Computed values

Task: estimate the r2SCAN+rVV10 result for a WSSe/Mo₀.₇₅W₀.₂₅S₂ van der Waals heterostructure.
Answer: adhesion energy 18.0 meV Å⁻², interfacial distance 3.47 Å and interfacial dipole step ΔV -0.0856 eV

Q: What does r2SCAN+rVV10 give for a WSeS/PtTe₂ van der Waals heterostructure?
A: The adhesion energy is 15.79 meV Å⁻², the interfacial distance is 3.585 Å and the interfacial dipole step ΔV is 0.085 eV.

Q: What does r2SCAN+rVV10 give for an InSe/MoS₂ van der Waals heterostructure?
A: The adhesion energy is 14.3 meV Å⁻², the interfacial distance is 3.49 Å and the interfacial dipole step ΔV is -0.00838 eV.

Task: estimate the r2SCAN+rVV10 result for ScOBr on SnSe2.
Answer: adhesion energy 10.2 meV Å⁻², interfacial distance 3.56 Å and interfacial dipole step ΔV -0.0461 eV

Task: estimate the r2SCAN+rVV10 result for WSeTe on Mo0.25W0.75S2.
Answer: adhesion energy 17.90 meV Å⁻², interfacial distance 3.677 Å and interfacial dipole step ΔV -0.094 eV

Q: What does r2SCAN+rVV10 give for Bi2Se3 on In2Se3-oct?
A: The adhesion energy is 13.6 meV Å⁻² and the interfacial distance is 3.34 Å.

Q: What does r2SCAN+rVV10 give for BiClTe on WSi2N4?
A: The adhesion energy is 14.69 meV Å⁻², the interfacial distance is 3.529 Å and the interfacial dipole step ΔV is 0.128 eV.

Q: What does r2SCAN+rVV10 give for a PdS₂/PtTe₂ van der Waals heterostructure?
A: The adhesion energy is 15.97 meV Å⁻², the interfacial distance is 3.367 Å and the interfacial dipole step ΔV is -0.002 eV.